Simulation summary

Task: estimate the r²SCAN result for Sr2Ga2Al3 in C2/m.
Answer: volume 25.2 Å³ per atom